DFT results

crystal; space group; system; lab value; method; remark; result
silver arsenate; R3c; -; Ag3AsO4 (P-43n): density = 6.66 g/cm³ (298 K); r2SCAN; -; "shear modulus μ 12.2 GPa; elastic modulus (E) 34.8 GPa; transverse contraction ratio 0.43; density 6.63 g/cm³; bulk modulus B 77.4 GPa; elastic anisotropy (universal index) 0.70"
Bi2Ge2Se7; C2/m; -; -; MACE-MPA-0 (machine-learned potential); without LO-TO splitting; ω_max(Γ) 226 cm⁻¹
C4H14Br4N2Pd; P21/c; -; -; r²SCAN+rVV10; -; "density of states effective mass of holes 6.6 mₑ; VB effective density of states at 300 K 4.3e+20 per cm³; energy offset between the first and second valence bands 0.03 eV"
In3Ni2La3; P-62m; -; -; r2SCAN; -; average volume per atom 25.1 Å³ per atom
potassium hexaboride(310) slab; Pm-3m; -; -; r2SCAN; -; workfunction 3.51 eV
cerium monosulfide; Fm-3m; -; -; r2SCAN; -; "single-crystal elastic constant C33 196 GPa; single-crystal elastic constant C44 26.8 GPa; single-crystal elastic constant C66 26.8 GPa"
ordered VTe1.5Se0.5; Pm; -; -; r²SCAN+rVV10; -; "closest V–Se contact distance 2.46 Å; closest V–Te contact distance 2.67 Å"
C4H14N2O16Se6Zn2; P-1; -; -; r²SCAN+rVV10; -; "effective electron mass along a direction 9° from [010] 0.86 mₑ; electron effective mass at 15° from the normal to the bc plane 5.4 mₑ; effective electron mass at 5° to the ab-plane normal 27 mₑ"
Mg5CaAs4; P-3m1; -; -; PBEsol; -; average volume per atom 22.0 Å³ per atom
Zn3MgSb3; R-3; antimony-121 Mössbauer spectra; -; r2SCAN; -; "Sb isomer shift relative to InSb 0.00 mm/s; Mössbauer quadrupole coupling of antimony -2.07 mm/s; electric field gradient Vzz at Sb 4.73 ×10²¹ V/m²; EFG asymmetry parameter η at the Sb site 0.81"
rubidium chlorate; R3m; -; -; r2SCAN; -; "vibrational free energy at 50 K 65 meV atom⁻¹; vibrational free energy at 100 K 61 meV atom⁻¹; vibrational free energy at 200 K 43 meV atom⁻¹; vibrational free energy at 298 K 17 meV atom⁻¹; vibrational free energy at 600 K -99 meV atom⁻¹; vibrational free energy at 1000 K -307 meV atom⁻¹"
ZnFeTa2; P4/mmm; -; -; RPA@r²SCAN; doubtful: it includes the strain energy of another functional's geometry; E_f 0.03 eV/atom
Li2Mn3F8; P-1; -; -; G0W0@HSE06; -; "minimum spin-conserving direct band gap (HSE06+G0W0) 7.84 eV; exchange splitting of the conduction band minimum from G0W0 on top of HSE06 0.26 eV; bandgap from single-shot GW on top of HSE06 7.53 eV; valence band edge spin splitting (HSE06+G0W0) 0.28 eV"
Au5Ba2Sb2As; P-4m2; -; -; MACE-MPA-0 (machine-learned potential); -; E_f -0.50 eV/atom
Ni2CoFe; Pmm2; under +0.75% shear between [001] and [100]; -; PBEsol; -; "D(E) averaged from about 0.2 eV below to about 0.2 eV above EF 0.732 states/eV per atom; spin polarisation of the electronic states near the Fermi level -56.11 %; largest local magnetic moment (spin contribution) 2.730 μB; energy relative to the unstrained structure 0.311 meV atom⁻¹; shearing stress (τ) 1.253 GPa"
NH4In4I5; Cmm2; -; -; r²SCAN+rVV10; -; average volume per atom 27.2 Å³ per atom